Computed values

LaCo4Ga6 (space group P-6m2) by r²SCAN → volume of the conventional unit cell 167.9 Å³, number of atoms in the cell 11, volume per atom 15.26 Å³
CaPd2P2 (space group I4/mmm) by r2SCAN+rVV10 → volume of the conventional unit cell (10 atoms) 164.8 Å³
TlOH (space group R-3m) by rev-vdW-DF2 → volume of the conventional unit cell (hexagonal axes) 2302 Å³, number of atoms in the cell 126, volume per atom 18.27 Å³
Fe5Ir (space group P-3m1) by r²SCAN → volume of the conventional unit cell 74.22 Å³, number of formula units Z 1
ZrSnSSe3 (space group P3m1) by CHGNet 0.3.0+D3(BJ) (machine-learned potential) → volume of the conventional unit cell (Z = 1) 143.0 Å³
BaZn2AlGe (space group Imm2) by MS2 → volume of the conventional unit cell (10 atoms) 213.8 Å³
ordered Hf0.25Ti0.75O2 (space group C2/m) by PET-OMat-S (machine-learned potential) → volume of the conventional unit cell 268.4 Å³, number of atoms in the cell 24, volume per atom 11.18 Å³
MgCdZnO3 (space group P3m1) by PBEsol → volume of the conventional unit cell 79.14 Å³, number of formula units Z 1, volume per atom 13.19 Å³